| compound | space group | case | method | remark | result | experiment |
|---|---|---|---|---|---|---|
| MgCdZnTeO6 | R3 | - | SevenNet-l3i5 (machine-learned potential) | - | lowest zone-centre optic mode frequency (negative when imaginary) 110.3 cm⁻¹ | - |
| YScCu2Te4 | P2/m | - | GGA-PBEsol | - | lowest zone-centre optic mode frequency (negative when imaginary) 41.15 cm⁻¹ | - |
| delta-SnAu | - | - | GGA-PBEsol | - | lowest zone-centre optic mode frequency (negative when imaginary) 53.37 cm⁻¹; ρph(300 K) in the ab plane 9.818 micro-ohm cm; phonon-limited resistivity along the c axis at room temperature 13.70 micro-ohm cm; electron-phonon coupling parameter 0.486; electronic MFP λe (T = 300 K) 10.56 nm | resistivity = 8 μΩ cm (298 K), resistivity = 10 μΩ cm (nickel arsenide structure, 298 K, approximate) |
| Ga₂Ti₃HfN₂ | P3m1 | - | GGA-PBEsol | - | lowest zone-centre optic mode frequency (negative when imaginary) 81.37 cm⁻¹; ρph(300 K) in the ab plane 21.73 micro-ohm cm; phonon-limited resistivity along the c axis at room temperature 44.54 micro-ohm cm; electron-phonon coupling parameter 0.285; electronic MFP λe (T = 300 K) 7.836 nm | - |
| AgNi₅ | P4/mmm | - | EAM (force field) | - | lowest zone-centre optic mode frequency (negative when imaginary) 70.92 cm⁻¹ | - |
| barium disulfide (BaS₂) | Immm | - | GGA-PBEsol | - | lowest zone-centre optic mode frequency (negative when imaginary) 95.15 cm⁻¹ | - |
| HfTeCl2 | R3m | - | PET-MAD-S 1.6 (machine-learned potential) | - | lowest zone-centre optic mode frequency (negative when imaginary) 69.07 cm⁻¹ | - |
| WC-type tantalum(III) nitride | - | (101̄0) in-plane biaxial strain of +0.75% | HSE | - | lowest zone-centre optic mode frequency (negative when imaginary) 526.1 cm⁻¹ | - |
| AlKTe₂ | I4̄2d | - | PET-OMAD-S+D3(BJ) (machine-learned potential) | doubtful: it relaxed to a cell whose proportions differ from the given one's by over 8% | lowest zone-centre optic mode frequency (negative when imaginary) 26.19 cm⁻¹ | - |
| AlSiCN | P3m1 | - | r²SCAN | - | lowest zone-centre optic mode frequency (negative when imaginary) 257.8 cm⁻¹; average high-frequency dielectric constant 5.354; directionally averaged long-wavelength refractive index 2.314; extraordinary minus ordinary refractive index -0.004 | - |
| Ta2Ni | Fmmm | - | HSEsol | - | lowest zone-centre optic mode frequency (negative when imaginary) 90.60 cm⁻¹ | - |
| Zn2SSe | P-4m2 | - | r²SCAN | - | lowest zone-centre optic mode frequency (negative when imaginary) 64.23 cm⁻¹; average high-frequency dielectric constant 5.916; directionally averaged long-wavelength refractive index 2.432; extraordinary minus ordinary refractive index -0.006 | - |